Q: What does r2SCAN, harmonic give for Hf5Ge4 (Pnma)?
A: The ratio of the lowest phonon gap's upper edge to its lower (1 if there is no gap) by r2SCAN is 1.07, the zero-point energy by r2SCAN is 28.3 meV per atom and the vibrational entropy at 298 K by r2SCAN is 319.5 J/(mol K).